Simulation summary

crystal & space group & theory & result \\
\hline
Cs$_{2}$CaZn$_{2}$SeS$_{3}$ & #8 & r²SCAN & unit-cell volume (18 atoms) 495.8 Å³ \\
CsBH$_{4}$ & #216 & PET-OMAD-S (machine-learned potential) & unit cell volume (Z = 4) 374.1 Å³ \\
CaFeV(P$_{2}$O$_{7}$)$_{2}$ & #1 & r2SCAN+U & unit cell volume (Z = 1) 263.6 Å³; volume per atom 12.55 Å³ \\
CoPdPt2Cu10 & Pm & MACE-MPA-0 (machine-learned potential) & unit cell volume 181.3 Å³; number of atoms in the cell 14; volume per atom 12.95 Å³ \\